First-principles data

At the DFT (LDA) level, NaZrTcH6 [F-43m] shows a calculated bandgap energy of 2.08 eV.

According to DFT-r2SCAN, B2AsSb [P-4m2] (under 4 GPa) has a calculated Eg (direct) of 0.982 eV.

At the DFT-HSE06 level, matlockite PbClF shows a total magnetic moment per atom of 0.00 μB/atom.

At the DFT-r2SCAN level, delta-LiAlO2 shows an electronic dielectric constant of 3.00, a lowest optic-mode frequency ω_opt,min of 185 cm^-1, a highest zone-centre vibrational frequency including the LO shift of 859 cm^-1 and a Pekar factor 1/ε∞ − 1/ε_0 of 0.265.

Experimentally, Pd (Fm-3m) has a plasma energy of 6.5 eV (crystalline, Drude fit). At the DFT-r2SCAN level, Pd shows an average DOS within approximately ±0.2 eV of the Fermi level of 2.063 states/eV per atom, an average vF of 2.884 10⁵ m/s, an intraband plasma frequency ωp (isotropic average) of 7.278 eV and a (ρλ)_avg over directions of 4.495 10⁻¹⁶ Ω m².

According to DFT-r2SCAN, CeCoNi4 [Cmmm] has a ρ_calc of 8.88 g cm⁻³, an energy relative to competing phases of 23 meV per atom, a cohesive energy of the solid of 4.79 eV/atom and a DOS(EF) of 0.73 per eV per atom.

At the DFT-HSE06 level, InTeBr [P21/c] shows a calculated minimum direct band gap of 2.52 eV and a calculated energy gap including spin-orbit interaction of 2.36 eV.

According to DFT-r2SCAN, Cs2TlBiF6 [Fm-3m] has a shear modulus of 10 GPa and a Young modulus of 27 GPa.